Simulation summary

Crystal; Space group; Case; Functional; Remark; Result
pyrite-type SnO2; -; nitrogen substitutional on oxygen (NO); r2SCAN with HSE06 band edges; further charges may be stable; "transition level (3+/+) above Ev 1.17 eV; transition level (3+/+) below Ec 1.40 eV; donor level (+/0) above Ev 1.76 eV; donor level (+/0) below Ec 0.81 eV"
rhombohedral Y6MoO12; R-3, rhombohedral; hydrogen at an interstitial site (H_i); DD-RSH-CAM; further charges may be stable; "donor level (+/0) above Ev 3.46 eV; donor level (+/0) below Ec 1.67 eV"
orthorhombic SiAs2; Pbam; Si vacancy, site 4h at 0.19 0.76 0.5; HSE06; -; "acceptor level (0/-) above Ev 0.46 eV; acceptor level (0/-) below Ec 1.04 eV; double acceptor level (-/2-) above Ev 1.02 eV; double acceptor level (-/2-) below Ec 0.48 eV"
cubic Y2O3; -; vacancy on the oxygen sublattice neighboring a fluorine substitutional on oxygen (VO–FO); PBE0; at or just beyond a band edge in HSE06; "triple acceptor level (2-/3-) above Ev 6.17 eV; triple acceptor level (2-/3-) below Ec 0.21 eV"
tetragonal Zn2TeSe; P-4m2, tetragonal; vacancy on the selenium sublattice (VSe); r2SCAN+rVV10 with HSE06 band edges; -; "transition level (2+/0) above Ev 0.93 eV; transition level (2+/0) below Ec 1.06 eV"
monoclinic Y2OS2; P21/c, monoclinic; chlorine substitutional on sulfur (ClS), reduced coordinates (0.18, 0.63, 0.58), position 4e; HSE06; -; "donor level (+/0) above Ev 3.48 eV; donor level (+/0) below Ec 0.10 eV"
orthorhombic La2Zn2O5; Pnma, orthorhombic; hydrogen at an interstitial site (H_i); r2SCAN with HSE06 band edges; -; "transition level (+/-) above Ev 1.86 eV; transition level (+/-) below Ec 1.53 eV"
monoclinic InAl2P3; Cc, monoclinic; oxygen substitutional on phosphorus (OP), site 4a: 0.14 0.09 0.39; r2SCAN with HSE06 band edges; further charges may be stable; "transition level (+/-) above Ev 1.32 eV; transition level (+/-) below Ec 1.00 eV"
tetragonal SiS2; I-42d, tetragonal; sulfur-on-silicon antisite defect (SSi); r2SCAN with HSE06 band edges; -; "double donor level (2+/+) above Ev 0.54 eV; double donor level (2+/+) below Ec 3.66 eV; donor level (+/0) above Ev 1.24 eV; donor level (+/0) below Ec 2.96 eV; acceptor level (0/-) above Ev 2.32 eV; acceptor level (0/-) below Ec 1.88 eV"
beta-Ga2O3; C2/m; Ca on Ga's site next to N on O's site; HSE06; "Ca_Ga–N_O(+1) has rearranged away from the named sites; the host may rearrange around Ca_Ga–N_O(+1)"; "transition level (3+/+) above Ev 1.18 eV; transition level (3+/+) below Ec 3.01 eV; transition level (+/-) above Ev 2.24 eV; transition level (+/-) below Ec 1.94 eV"
monoclinic Li2In2SiSe6; Cc, monoclinic; vacancy on the indium sublattice (VIn), site 4a: 0.34 0.07 0.01; HSE06; further charges may be stable; "transition level (-/3-) above Ev 1.90 eV; transition level (-/3-) below Ec 0.56 eV"
Cd4SeS3; R3m; S on Cd's site, site 3a at 0 0 0.5; r2SCAN+rVV10 with HSE06 band edges; further charges may be stable; "donor level (+/0) above Ev 0.39 eV; donor level (+/0) below Ec 1.32 eV; acceptor level (0/-) above Ev 1.36 eV; acceptor level (0/-) below Ec 0.35 eV; double acceptor level (-/2-) above Ev 1.65 eV; double acceptor level (-/2-) below Ec 0.06 eV"
4H-SiC; P63mc, hexagonal; potassium substitutional on silicon (KSi), site 2a: 0 0 0; r2SCAN with HSE06 band edges; -; "triple acceptor level (2-/3-) above Ev 2.63 eV; triple acceptor level (2-/3-) below Ec 0.52 eV"
Ag2BeSiS4; I-4; P on Si's site; HSE06; further charges may be stable; "transition level (+/-) above Ev 2.21 eV; transition level (+/-) below Ec 1.17 eV; transition level (-/3-) above Ev 3.22 eV; transition level (-/3-) below Ec 0.16 eV"
RbDyS2; R-3m; interstitial S; HSE06; 4f levels left out; "transition level (2+/0) above Ev 0.47 eV; transition level (2+/0) below Ec 2.72 eV; transition level (0/2-) above Ev 3.05 eV; transition level (0/2-) below Ec 0.14 eV"
MgAl2O4 spinel; -; vacancy on the aluminum sublattice (VAl); r2SCAN with HSE06 band edges; -; "triple acceptor level (2-/3-) above Ev 3.67 eV; triple acceptor level (2-/3-) below Ec 3.50 eV"